DFT results

Within PET-OMat-S (machine-learned potential), Fe<sub>3</sub>Ni<sub>5</sub> (R-3m, no. 166) is found to have a volume of the unit cell (hexagonal axes, Z = 3) of 266.3 Å³.